compound & symmetry & theory & unit cell volume (8 atoms) [Å³] \\
\hline
ScRh$_4$ZnIn$_2$ & P4/mmm & r²SCAN & 124.7 \\